r²SCAN+rVV10 run on SrLaTe2 (R-3m) finished: resistivity times mean free path along worst axis = 29.1 ×10⁻¹⁶ Ω m²
r²SCAN+D3(BJ) run on F5Se2Si (C2/m, No. 12), [100]–[010] shear strain: +0.75% finished: lowest optical phonon at the zone centre (negative if imaginary) = 48.88 cm⁻¹
r2SCAN run on rutile O2Sn, Sb–vacancy defect pair (Sb_Sn–V_Sn) (remark: Sb_Sn–v_Sn can rearrange into a lower defect; v_Sn can rearrange into a lower defect) finished: binding energy (positive if they attract) (Sb_Sn(+1) + v_Sn(-3) → Sb_Sn–v_Sn(-2)) = 1.65 eV
r²SCAN+rVV10 run on anti-Th3P4-type Gd4Sb3 finished: largest atomic moment = 7.37 μB, magnetisation = 1.82 T, size of the spin polarisation at Fermi level = 100 %, lead of parallel spins over the best other order = 87 meV per magnetic atom
r2SCAN run on CaCo2Ge4La (Amm2, No. 38), (001) surface plane, top layer Ge, then La and, on the other side, top layer Ge, then Ca finished: mean surface energy = 1.26 J/m², mean tensile surface stress averaged over directions = -0.8 N/m
r²SCAN with spin–orbit coupling run on N3ScY2 (P-3m1, No. 164) (remark: The undoped crystal's own electrons and holes change the coefficient by 10 μV/K or more up to 10¹⁹ per cm³ at 600 K and up to 10¹⁹ at 900 K, and the second set's often at heavier doping and lower temperature too. Those values, of which some even have their sign reversed, hang on the gap, and on giving electrons and holes the same relaxation time. r2SCAN usually makes a gap too narrow. HSE06 gives these bands a gap of 0.98 eV) finished: undoped conductivity over relaxation time (a, 300 K) = 0.00039 ×10¹⁸ per Ω m s, undoped conductivity over relaxation time (a, 600 K) = 0.10 ×10¹⁸ per Ω m s, undoped conductivity over relaxation time (a, 900 K) = 0.84 ×10¹⁸ per Ω m s, undoped conductivity over relaxation time (c, 300 K) = 0.00041 ×10¹⁸ per Ω m s, undoped conductivity over relaxation time (c, 600 K) = 0.10 ×10¹⁸ per Ω m s, undoped conductivity over relaxation time (c, 900 K) = 0.84 ×10¹⁸ per Ω m s
r²SCAN+rVV10 run on MgO (100)/HfN (100) (remark: this method missed its lab check) finished: static permittivity of the film along the normal = 9.81
HSE06 run on Br6K3V (R-3c, No. 167) finished: sizes of the largest moments within atomic spheres (V) = 1.85 μB
r²SCAN+rVV10 run on HfSeTe (C2/m, No. 12), calculated at 600 K finished: frequency below which heat is carried in 100 nm grains (50%) = 45 cm-1, frequency below which heat is carried in 100 nm grains (90%) = 98 cm-1
PET-OMat-S (machine-learned potential) run on Ge4Ir2NiPt (Pm, No. 6) (remark: without LO-TO splitting) finished: highest zone-center phonon frequency = 260 cm-1
r2SCAN run on Li4IrO5 (P-1) finished: net magnetic moment = 0.00 μB/atom
r²SCAN+rVV10 run on H4NaO8PS (P21, No. 4) finished: elastic constant (C46) = -7.3 GPa
HSE06 run on BGeLiO4 (I-4, No. 82), Ge vacancy finished: transition level above valence band (-3/-4) = 3.93 eV, transition level below conduction band (-3/-4) = 2.85 eV
r²SCAN+rVV10 run on CsGaSe3 (P21/c) finished: elastic constant (C46) = 1.2 GPa
r²SCAN+rVV10 run on amorphous germanium-arsenic-selenium (40 at.% Ge, 17 at.% As and 43 at.% Se) (remark: a learned potential made the glass) finished: mean Born charge (As) = -0.27 e, mean Born charge (Ge) = 1.97 e, mean Born charge (Se) = -1.76 e
r²SCAN shifted to the HSE06 gap run on alpha-CuMoO4 (P-1, No. 2) finished: refractive index at 589 nm (at 41° from b) = 1.98, refractive index at 589 nm (at 35° from c) = 2.03, refractive index at 589 nm (at 35° from a) = 2.06